DFT results

We ran r2SCAN+rVV10 on Fe₂SSe (space group P6̄m2) and found that its unit cell volume is 52.44 Å³ and its number of formula units Z is 1.

We ran PBE+U on Na₂Zr₂MnF₁₄ (space group C2/m) and found that its unit cell volume is 585.6 Å³ and its number of formula units Z is 2.